{"formula": "PdRu", "sg": "P4/nmm", "xc": "r2SCAN", "shear modulus [GPa]": 117, "Young's modulus E [GPa]": 300, "lateral contraction ratio ν": 0.29, "volumetric mass density [g/cm^3]": 12.1, "incompressibility K [GPa]": 236, "universal anisotropy index A^U": 0.40}